Simulation summary

a PtTe contact on O-terminated diamond (001) was studied in DFT (r2SCAN), where its interface energy equals -0.93 J/m². Valence-band holes in double perovskite La2MgPtO6 was studied in r2SCAN with spin–orbit coupling, where its Seebeck coefficient at 300 K (doping 1e+18 per cm³) equals 606 μV/K, its Seebeck coefficient at 300 K (doping 1e+19 per cm³) equals 409 μV/K, its Seebeck coefficient at 300 K (doping 1e+20 per cm³) equals 219 μV/K and its Seebeck coefficient at 300 K (doping 1e+21 per cm³) equals 75 μV/K. Within r2SCAN+rVV10 shifted to the HSE06 gap, monoclinic Na2Pb3Te4 [C2/m] is found to have a refractive index at 589 nm (at 53° from c) of 3.19, a refractive index at 589 nm (at 15° from a) of 4.36 and a refractive index at 589 nm (along b) of 4.59. Within DFT (r2SCAN), orthorhombic Zr4AgIn [Cmmm] is found to have a unscreened plasma energy of free electrons of 3.76 eV, a least unscreened plasma energy over polarisations of 3.22 eV, a lowest plasmon of 13.03 eV, a plasmonic quality −ε1/ε2 at 633 nm of 0.04, a sunlight absorbed by an opaque piece of 40 % and a daylight through a 10 nm film of 23 %. monoclinic Hf3NiPd3As4 [Pm] (at T = 600 K) was studied in DFT (r2SCAN), where its cubic forces at classical thermal displacements percent of harmonic equals 25, its four phonon percent of heat carrying phonons scattering equals 10 and its tunnelling percent of conductivity equals 13. CoPt (100)/GeSe (001) was studied in r2SCAN+rVV10, where its shortest distance across equals 2.34 Å and its interface dipole equals 0.08 eV. rhombohedral TlSbTe2 [R-3m] was studied in r2SCAN+rVV10, where its formation energy equals -0.24 eV/atom. Li6Nb2O7 [P-1] was studied in DFT (r2SCAN), where its energy above hull equals 66 meV/atom, its cohesive energy equals 5.25 eV/atom and its density equals 3.83 g/cm³. Within r2SCAN+rVV10, monoclinic BaAgN [C2/m] is found to have a states at the Fermi level of 0.47 per eV per atom. Within DFT (r2SCAN), tetragonal Ca2Pd2Pt2As3 [I-4m2] is found to have an electrons per atom (filled shells, As 4p) of 3.9 and a band centre from the Fermi level (filled shells, As 4p) of -4.04 eV. Within HSE06 with spin–orbit coupling, conduction electrons in orthorhombic BaLa2O4 [Cmcm] is found to have a Seebeck coefficient at 600 K (doping 1e+18 per cm³) of -543 μV/K, a Seebeck coefficient at 600 K (doping 1e+19 per cm³) of -346 μV/K, a Seebeck coefficient at 600 K (doping 1e+20 per cm³) of -163 μV/K and a Seebeck coefficient at 600 K (doping 1e+21 per cm³) of -47 μV/K. tetragonal SrNi4Si4 [P42/nmc] was studied in DFT (r2SCAN), where its plasma frequency equals 3.52 eV, its rms Fermi velocity equals 4.34 ×10⁵ m/s, its resistivity times mean free path equals 18.5 ×10⁻¹⁶ Ω m², its lowest plasma frequency equals 3.06 eV, its highest plasma frequency equals 3.73 eV and its resistivity times mean free path along best axis equals 16.5 ×10⁻¹⁶ Ω m². Within r2SCAN+U, BaNiTeO6 [P312] is found to have a rms displacement along one axis at 298 K (Ba) of 0.090 Å, a rms displacement along one axis at 298 K (Ni) of 0.066 Å, a rms displacement along one axis at 298 K (Te) of 0.064 Å and a rms displacement along one axis at 298 K (O) of 0.088 Å. Within r2SCAN with spin–orbit coupling, AgRhS2 [P21/m] is found to have a valence spin splitting of 0.00 meV, a valence spin splitting coefficient α of 0.00 eV Å, a conduction spin splitting of 0.00 meV and a conduction spin splitting coefficient α of 0.00 eV Å. Within DFT (r2SCAN), the (110) surface plane of cubic ordered In0.75Al0.25P [P-43m] (outermost layer P, subsurface 2 In, from the bulk band edges) is found to have a surface ionization energy of 5.52 eV. Within r2SCAN shifted to the HSE06 gap, monoclinic Pb2O3 [P21/c] is found to have a refractive index at 589 nm (at 30° from a) of 2.69, a refractive index at 589 nm (at 53° from c) of 2.74 and a refractive index at 589 nm (along b) of 2.76.